Computed values

| Formula | Symmetry | Theory | Drude plasma frequency [eV] | Root-mean-square Fermi velocity [×10⁵ m/s] | λ × ρ_0 [×10⁻¹⁶ Ω m²] | ω_p,min [eV] | Maximum plasma energy ħω_p [eV] | ρλ product along the best axis [×10⁻¹⁶ Ω m²] |
|---|---|---|---|---|---|---|---|---|
| Ag3Mg2Sc2Zn | P-4m2 | r2SCAN | 4.82 | 5.24 | 12.1 | 4.76 | 4.85 | 11.7 |
| ordered W0.5Mo0.5 | Imma | r2SCAN | 7.43 | 8.59 | 8.11 | 7.31 | 7.56 | 8.10 |